With r2SCAN meta-GGA, we obtain for Ba(NH2)2 (I41/amd) a ΔE(VB1–VB2) of 0.00 eV.
Calculations on triclinic C$_{11}$H$_{12}$O$_5$S (No. 2) with r2SCAN+rVV10 yield a ΔE(VB1–VB2) of 0.07 eV.
Calculations on monoclinic InAsSe$_3$ (No. 12) with r2SCAN+rVV10 yield a ΔE(VB1–VB2) of 0.11 eV.
With r2SCAN+rVV10, we obtain for trigonal K$_2$ZrAs$_2$S$_6$ (No. 147) a ΔE(VB1–VB2) of 0.23 eV.
With r2SCAN+rVV10, we obtain for monoclinic C$_{11}$H$_{17}$NO$_2$ (No. 4) a ΔE(VB1–VB2) of 0.00 eV.
Calculations on monoclinic Cs$_2$PbZn$_2$Se$_4$ (cesium lead zinc selenide) (No. 12) with r2SCAN+rVV10 yield a ΔE(VB1–VB2) of 0.69 eV.
With r2SCAN+rVV10, we obtain for C4H8AgBF4S2 (P-1) a ΔE(VB1–VB2) of 0.87 eV.
Calculations on PrNdCl6 (P-6) with r2SCAN+rVV10 yield a ΔE(VB1–VB2) of 0.00 eV.
Calculations on orthorhombic LuVO$_4$ (lutetium vanadium oxide) (No. 63) with r2SCAN meta-GGA yield a ΔE(VB1–VB2) of 0.00 eV.
With r2SCAN meta-GGA, we obtain for MgNbRuGa (F-43m) a ΔE(VB1–VB2) of 0.00 eV.
With r2SCAN meta-GGA, we obtain for orthorhombic LiLaHf$_2$N$_4$ (lithium lanthanum hafnium nitride) (No. 63) a ΔE(VB1–VB2) of 0.01 eV.